Pnnm PtO2(110) on Fm-3m PbSe(100) by r2SCAN+rVV10 with HSE06 band edges → valence-band edge of PtO2 above that of PbSe -1.23 eV
trigonal YPtSn [P31m, no. 157], lanthanum-on-yttrium substitution, substitution level 1/9 by PET-MAD-S 1.6 (machine-learned potential) → ΔE_sub 0.22 eV
GdPtSb [F-43m] by r2SCAN → ⟨μ_spin(Gd)⟩ including induced moments 7 μB
trigonal Ga3AlSe4 [P3m1, no. 156] by r2SCAN → density ρ 4.45 g/cm³, E_hull (compound itself excluded from the hull) 13 meV atom⁻¹, cohesive energy per atom 3.51 eV atom⁻¹
H5As3O10 [P-1] by r2SCAN+rVV10 → electron occupation of the 2p subshell per oxygen atom 4.9, O 2p-band center vs. VBM (occupied states) -2.57 eV
monoclinic Y4Ga2O9 [P21/c, no. 14] by G0W0@r2SCAN (with r2SCAN's spin-orbit coupling added) → theoretical Eg^dir (G0W0+SOC) 6.03 eV, theoretical energy of the minimum direct gap above Eg in G₀W₀ with SO coupling 0.00 eV
Ag3MnF7 [Cm] by r2SCAN+U → net magnetic moment μ 0.00 μB/atom
rhombohedral SrNi4P2 [R-3m, no. 166] by r2SCAN → density of states at the Fermi energy 0.55 per eV per atom
tetragonal Cs2MnAuBr6 [I4/mmm, no. 139] by r2SCAN+U+rVV10 → formation energy from the elements -1.27 eV atom⁻¹
monoclinic HfPdNi2Si4 [Pm, no. 6], -1.2% [001] uniaxial strain by PBEsol → cell length a 5.333 Å, cell length b 3.679 Å, unit-cell edge length c 5.635 Å, density ρ 7.903 g/cm³, average distance from each atom to its closest neighbor 2.359 Å, shortest Pd–neighbor distance in the first coordination shell 2.478 Å
monoclinic Y5Ta2O12 [C2/m, no. 12] by HISS+SOC (remark: doubtful: a missing or small moment may come from starting with too little spin, or none) → mean density of states in a window of roughly ±0.4 eV centred on EF 0.055 states/eV per atom
wolframite-type GaTaO4 [P2/c], (001) surface, 9.9 Å film by LDA → E_vac − E_VBM 7.07 eV